Computed values

SevenNet-0 (machine-learned potential) gives MgHfF6 (P-31c, no. 163) a lowest q = 0 optical phonon frequency ν_opt (minus sign if imaginary) of 76.00 1/cm.